Computed values

Li/GaN (0001̄) stack
functional: r2SCAN
interfacial energy γ: 0.02 J/m²

C₄H₁₄Cl₂N₂S₂Te [P1̄, triclinic]
functional: r2SCAN+rVV10
elastic constant C45: 0.0 GPa
elastic constant C46: -0.2 GPa
elastic constant C56: 0.7 GPa

Y₂Se₃ [P3̄m1, trigonal]
functional: GW (G0W0 from PBEsol)
absorption edge at α = 10 μm⁻¹: 2.912 eV
optical reflectivity at a wavelength of 589 nm: 26.55 %
index of refraction at 589 nm: 3.126
extinction coefficient at 589 nm: 0.000
index of refraction at 193 nm: 2.207
extinction coefficient at 193 nm: 2.176

WCuO₃F₂ [P2₁/m, monoclinic]
functional: r2SCAN+U
E_form: -2.08 eV atom⁻¹

Ti₆BSe₂ [P6̄2m, hexagonal]
functional: r2SCAN
interband contribution to ε2 at 0.5 eV: 66
interband contribution to ε2 at 0.75 eV: 41
interband contribution to ε2 at 1 eV: 34
interband contribution to ε2 at 1.25 eV: 37
interband contribution to ε2 at 1.5 eV: 32
interband contribution to ε2 at 2 eV: 26

PtTaCu₂Te₄ [Fmm2, orthorhombic]
functional: r2SCAN+rVV10
V/N: 26.1 Å³ per atom

Ta₄LaGe₂ [Cmmm, orthorhombic]
functional: r2SCAN
Vzz(La): -6.70 ×10²¹ V/m²
η of the EFG at La: 0.39
magnitude of e²qQ/h at the La site: 33.4 MHz
max. NQR freq. (La): 7.05 MHz
Vzz(Ge): 8.66 ×10²¹ V/m²
η of the EFG at Ge: 0.17

CoLaSi₂ [Cmcm, orthorhombic]
functional: r2SCAN
max. atomic-sphere spin moment ms: 0.55 μB

AlZn₃Pt₂Li₂ [P4̄m2, tetragonal]
functional: r2SCAN
interband contribution to ε2 at 3 eV: 4.0
interband contribution to ε2 at 5 eV: 6.0

ThPtAu [P-6m2]
functional: r2SCAN+rVV10
crystal density: 15.75 g/cm³
energy relative to competing phases: 143 meV per atom
cohesive energy of the solid: 6.33 eV atom⁻¹
DOS at EF: 0.84 per eV per atom

Gd2Cu2O2SeS [P4mm]
functional: r2SCAN shifted to the HSE06 gap
refractive index perpendicular to the c axis at 589 nm: 2.80
nc(589 nm): 2.66

Na₄B₂O₅ [C2/c, monoclinic], free carriers (electrons)
functional: r2SCAN + SOC
thermopower S with 1e+18 carriers/cm³ at 900 K: -556 uV/K
thermopower S with 1e+19 carriers/cm³ at 900 K: -359 uV/K
thermopower S with 1e+20 carriers/cm³ at 900 K: -173 uV/K

La₃O₄Te [P4/mmm, tetragonal]
functional: r2SCAN
interband contribution to ε2 at 3 eV: 0.01
interband contribution to ε2 at 5 eV: 3.3

IrSrSb [C2/m, monoclinic]
functional: r2SCAN+rVV10
E_form: -0.69 eV atom⁻¹

C16H10N4O8Zn2 [P21/c]
functional: r2SCAN+rVV10
me* (2° from [001]): 4.4 m0
electron mass parallel to the b-axis: 44 m0

BaPt2ZnIn [I-4m2]
functional: r2SCAN
Ba 5d partial density of states at the Fermi level per eV per Ba atom: 0.44
Pt 5d partial density of states at the Fermi level per eV per Pt atom: 0.28
Zn 3d partial density of states at the Fermi level per eV per Zn atom: 0.006
In 5s partial density of states at the Fermi level per eV per In atom: 0.092
In 5p partial density of states at the Fermi level per eV per In atom: 0.63

Ta₄WCrZr₂C₈ [P1̄, triclinic], +3% isotropic strain within the (001) plane
functional: MACE-MPA-0 (machine-learned potential)
V/N: 11.7 Å³ per atom

ZrPt₂Ba₃O₉ [P6₃/mmc, hexagonal]
functional: r2SCAN
Bader partial charge averaged over Ba sites: 1.62 e
Bader partial charge averaged over Pt sites: 1.56 e
Bader partial charge averaged over Zr sites: 2.61 e
Bader partial charge averaged over O sites: -1.18 e

C8H12N6O6 [P21/c]
functional: r2SCAN+rVV10
electron band mass: 4.90 m0

film of Ir (111) on corundum-structured Ga₂O₃ (011̄2)
functional: r2SCAN+rVV10 with HSE06 band edges
Schottky barrier Φn: 1.74 eV
measured: Ir on Ga2O3 (β): Schottky barrier for electrons 1.29 eV (n-type, e-beam evaporated contact, ideality factor 1.45, I-V)

Pt₃Rh₂Y [Cmmm, orthorhombic]
functional: r2SCAN
unscreened free-electron (Drude) plasma energy: 5.16 eV
lowest bare plasma energy over all polarisations: 4.54 eV
lowest plasmon energy: 21.69 eV
plasmonic FOM (−Re ε/Im ε) at 633 nm: 0.58
solar absorptance at zero transmittance: 30 %
daylight transmittance of a 10 nm film: 22 %

LaCuRe2O6 [R32], (01-15) surface
functional: r2SCAN
WF: 4.25 eV

ZnHgS₂ [P4̄m2, tetragonal], point defect N_S, in the growth regime where the defect forms most readily
functional: r2SCAN with HSE06 band edges
formation energy at the VBM for charge state -1: 4.45 eV

TiCoTeO₆ [P3̄1c, trigonal]
functional: r2SCAN+U
minimum Te–O interatomic distance: 1.93 Å
minimum Ti–O interatomic distance: 1.97 Å
minimum Co–O interatomic distance: 2.16 Å

BeSiN2 [Pca21], interstitial F
functional: r2SCAN, against HSE06's band edges
defect donor level below the conduction band edge: 3.93 eV
depth of the deepest CTL from the closest band edge: 2.41 eV
acceptor transition level relative to the valence band maximum: 2.41 eV

Ag2CuZnCl6 [P1]
functional: r2SCAN
Cu local moment: 0.51 μB

VCrCoCaSe₆ [P1, triclinic]
functional: r2SCAN
E_form: -0.94 eV atom⁻¹

ZrFeNiSi2 [I-4m2]
functional: r2SCAN
interband contribution to ε2 at 3 eV: 12
interband contribution to ε2 at 5 eV: 9.2

CuAu₃ (100) (Pm3̄m) grown on BaZnF₄ (010) (Cmc2₁)
functional: r2SCAN+rVV10
remark: this method failed a lab check: work of separation
ideal work of separation: 0.49 J/m²

CaNiIn4 [Cmcm]
functional: r2SCAN
volume-normalized absorption cross section of a small nanosphere in water (400–700 nm): 14 μm²/μm³
volume-normalized absorption cross section of a small nanosphere in water (700–1350 nm): 3.8 μm²/μm³

Ga₄Co₅Ge [P4/mmm, tetragonal]
functional: r2SCAN+DMFT at 600 K with a fixed double counting, paramagnetic
DMFT spectral gap in the paramagnetic state: 0.0 eV
largest equal-time local moment ⟨m_z²⟩^(1/2) from dynamical mean-field theory (DMFT): 1.38 μB
largest long-lived local moment of the paramagnet along a single axis from dynamical mean-field theory: 0.31 μB

AuBa₂ [Fd3̄m, cubic]
functional: PBEsol
min. optical phonon freq. at Γ (imag. as negative): 29.85 cm-1